Simulation summary

Cs$_{3}$GaSb$_{2}$ in Immm was studied in r2SCAN meta-GGA, where its mass per unit volume equals 3.92 g/cm³, its decomposition energy ΔE$_{d}$ (compound minus competing phases) equals 6 meV atom⁻¹ and its cohesion energy equals 2.24 eV per atom.
Within r²SCAN+rVV10, Sn$_{3}$O$_{2}$Br$_{2}$ in P2$_{1}$/m is found to have a mass per unit volume of 5.09 g/cm³, a decomposition energy ΔE$_{d}$ (compound minus competing phases) of 71 meV atom⁻¹ and a cohesion energy of 3.85 eV per atom.
Measurements on TiNiSn (F-43m) find a density of 7.14 g/cm³ (AgAsMg type, powder, X-ray density). Within r2SCAN meta-GGA, half-Heusler TiNiSn in F-43m is found to have a mass per unit volume of 7.27 g/cm³, a decomposition energy ΔE$_{d}$ (compound minus competing phases) of -144 meV atom⁻¹ and a cohesion energy of 4.78 eV per atom.
Experiment gives Pb2UO2(PO4)2 (P-1) a density of 6.29 g/cm³ (anhydrous form of parsonsite). Within r2SCAN meta-GGA, Pb$_{2}$UO$_{2}$(PO$_{4}$)$_{2}$ in P$\bar{1}$ is found to have a mass per unit volume of 6.23 g/cm³, a decomposition energy ΔE$_{d}$ (compound minus competing phases) of -41 meV atom⁻¹ and a cohesion energy of 5.57 eV per atom.
VPt2Al3 in P4/mmm was studied in r2SCAN meta-GGA, where its mass per unit volume equals 10.01 g/cm³, its decomposition energy ΔE$_{d}$ (compound minus competing phases) equals 184 meV atom⁻¹, its cohesion energy equals 5.22 eV per atom and its D(E$_{F}$) equals 0.31 per eV per atom.
Within DFT (PBEsol), Cu$_{2}$ZnAl in P3m1 is found to have a mass per unit volume of 6.78 g/cm³ and a D(E$_{F}$) of 0.23 per eV per atom.
Within r²SCAN+rVV10, Al2BiSe5 in C2/c is found to have a mass per unit volume of 4.79 g/cm³, a decomposition energy ΔE$_{d}$ (compound minus competing phases) of 67 meV atom⁻¹ and a cohesion energy of 3.64 eV per atom.
Al$_{2}$GeTe$_{4}$ in I$\bar{4}$ was studied in r²SCAN+rVV10 (remark: elastically unstable), where its mass per unit volume equals 4.55 g/cm³.
Within r2SCAN meta-GGA, Be$_{3}$V$_{2}$O$_{8}$ in R3 is found to have a mass per unit volume of 3.07 g/cm³, a decomposition energy ΔE$_{d}$ (compound minus competing phases) of 42 meV atom⁻¹ and a cohesion energy of 6.01 eV per atom.
RbHf$_{7}$N$_{8}$ in P$\bar{6}$m2 was studied in r2SCAN meta-GGA, where its mass per unit volume equals 11.91 g/cm³, its decomposition energy ΔE$_{d}$ (compound minus competing phases) equals 36 meV atom⁻¹, its cohesion energy equals 6.98 eV per atom and its D(E$_{F}$) equals 0.20 per eV per atom.
a-GeSbTeS (atomic ratio Ge:Sb:Te:S = 35:24:29:12) was studied in r²SCAN+rVV10 (remark: a learned potential made the glass), where its dens. equals 5.33 g/cm³.
a-Si$_{15.7}$Al$_{9.6}$B$_{7.5}$P$_{2.9}$O$_{64.3}$ was studied in r²SCAN+rVV10 (remark: a learned potential made the glass), where its mass density ρ$_{m}$ equals 2.339 g/cm³, its elastic modulus equals 64.924 GPa, its mean number of nearest neighbours around a cation equals 3.837, its bond length averaged over all bonds equals 1.615 Å and its per-atom formation energy equals -2.877 eV per atom.